Computed values

| Formula | Space group | Functional | Result |
|---|---|---|---|
| Mg6SeTe5 | R3 | vdW-DF3-opt2 | conventional cell volume (hexagonal axes, Z = 3) 1157 Å³ |
| Mg3CoO4 | Pm-3m | r2SCAN meta-GGA | conventional cell volume 74.72 Å³; number of atoms in the cell 8 |
| ZnCdSn2Sb4 | I-4 | r2SCAN meta-GGA | conventional cell volume 531.7 Å³; number of formula units Z 2 |
| Hg6SSe2Te3 | P3m1 | DFT (PBEsol) | conventional cell volume 372.4 Å³; number of formula units Z 1 |
| body-centered cubic W | - | BLYP | conventional cell volume 33.38 Å³; number of atoms in the cell 2 |
| Cd3PrBi2 | P-3m1 | DFT (PBEsol) | conventional cell volume 156.4 Å³; number of atoms in the cell 6 |
| NaLu2NbO6 | R3 | DFT (PBEsol) | conventional cell volume (hexagonal axes) 391.4 Å³; number of formula units Z 3 |
| ZnSe | R3m | PET-OMat-S (machine-learned potential) | conventional cell volume (hexagonal axes, 24 atoms) 567.4 Å³ |
| PbSnS2 | R-3m | HSE06 hybrid DFT | conventional cell volume (hexagonal axes) 613.9 Å³; number of formula units Z 6 |
| Se | Pm-3m | vdW-DF-cx | conventional cell volume (1 atom) 22.87 Å³ |
| MgPb3SnTe5 | R3m | r2SCAN meta-GGA | conventional cell volume (hexagonal axes) 980.1 Å³; number of atoms in the cell 30 |
| Pb4SSe2Te | P-4m2 | HISS+SOC | conventional cell volume 321.7 Å³; number of formula units Z 1 |